Calculated properties

| Compound | Symmetry | Theory | Formation energy from the elements [eV per atom] |
|---|---|---|---|
| Ag3Y6Al2In | Immm | PET-OMat-S (machine-learned potential) | -0.40 |
| Ag5AsSe6 | C2/m | r2SCAN | -0.08 |